First-principles data

Within r2SCAN+U, ZnCo2SbO6 (#1) is found to have a phonon free energy at 50 K of 66 meV per atom, a phonon free energy at 100 K of 65 meV per atom, a phonon free energy at 200 K of 56 meV per atom, a phonon free energy at 298 K of 41 meV per atom, a phonon free energy at 600 K of -43 meV per atom and a phonon free energy at 1000 K of -210 meV per atom.